Calculations on Zn4O3S (I-42m) with r2SCAN yield a unit cell volume (16 atoms) of 215.4 Å³.
With r2SCAN, we obtain for HfNiPdAl (P6_3mc) a cell volume (Z = 2) of 124.4 Å³ and a volume per atom of 15.55 Å³.